Simulation summary

r2SCAN+U and HSE06 predicts that Ca$_3$Mn$_2$Si$_4$O$_{14}$ (space group C2/c, monoclinic) has a highest polar longitudinal frequency of 1089 cm-1.
r2SCAN gives LaErO$_3$ (space group Pnma, orthorhombic) a highest polar longitudinal frequency of 603 cm-1.
r2SCAN predicts that InAlP$_2$ (space group I$\bar{4}$2d, tetragonal) has a highest polar longitudinal frequency of 471 cm-1.
r2SCAN+U and HSE06 predicts that HoCrTeO$_6$ (space group P$\bar{3}$1c, trigonal) has a highest polar longitudinal frequency of 749 cm-1.
r2SCAN and r2SCAN+rVV10 predicts that CaGaAlSe4 (space group P4/nbm) has a highest polar longitudinal frequency of 421 cm-1.
r2SCAN and r2SCAN+rVV10 predicts that Ag$_2$InAlTe$_4$ (space group I$\bar{4}$, tetragonal) has a highest polar longitudinal frequency of 315 cm-1.
r2SCAN+U and HSE06 predicts that Ba$_2$NiTeO$_6$ (space group R$\bar{3}$m, rhombohedral) (remark: has imaginary modes) has a highest polar longitudinal frequency of 752 cm-1.
r2SCAN+U and HSE06 predicts that Mn2GaCrO6 (space group P1) has a highest polar longitudinal frequency of 736 cm-1.
r2SCAN and HSE06 predicts that AgB2O4 (space group I-42d) has a highest polar longitudinal frequency of 1172 cm-1.
r2SCAN and r2SCAN+rVV10 gives SrSb$_2$F$_{12}$ (space group P$\bar{1}$, triclinic) a highest polar longitudinal frequency of 725 cm-1.
r2SCAN+U and HSE06 predicts that MgV$_3$O$_6$ (space group P1, triclinic) has a highest polar longitudinal frequency of 776 cm-1.
PBEsol+U gives VCoAs (space group Pnma) a highest polar longitudinal frequency of 326 cm-1.
r2SCAN gives BaLa$_2$O$_4$ (space group Cmcm, orthorhombic) a highest polar longitudinal frequency of 524 cm-1.
r2SCAN predicts that BeZnSi$_2$As$_4$ (space group I$\bar{4}$, tetragonal) has a highest polar longitudinal frequency of 515 cm-1.
r2SCAN+U and HSE06 gives CaLaCrTiO$_6$ (space group Pc, monoclinic) a highest polar longitudinal frequency of 766 cm-1.
r2SCAN predicts that MgHfN2 (space group R-3m) has a highest polar longitudinal frequency of 675 cm-1.
r2SCAN and HSE06 gives EuAl$_2$S$_4$ (europium thioaluminate) (space group Cccm, orthorhombic) a highest polar longitudinal frequency of 517 cm-1.
r2SCAN predicts that Zr$_2$FePtBi$_2$ (space group I$\bar{4}$2d, tetragonal) has a highest polar longitudinal frequency of 268 cm-1.
r2SCAN gives MgCd$_2$S$_3$ (space group Imm2, orthorhombic) a highest polar longitudinal frequency of 376 cm-1.
r2SCAN and r2SCAN+rVV10 gives AgGaSiSe$_4$ (space group I$\bar{4}$, tetragonal) a highest polar longitudinal frequency of 434 cm-1.
r2SCAN predicts that K$_3$Sc(PO$_4$)$_2$ (space group P$\bar{3}$, trigonal) has a highest polar longitudinal frequency of 1182 cm-1.
r2SCAN gives Nd2OSeF2 (space group P63/m) a highest polar longitudinal frequency of 511 cm-1.
r2SCAN gives ZrSnO$_4$ (space group C2/c, monoclinic) a highest polar longitudinal frequency of 728 cm-1.
PBEsol+U predicts that GdFeO3-type YTiO$_3$ has a highest polar longitudinal frequency of 684 cm-1.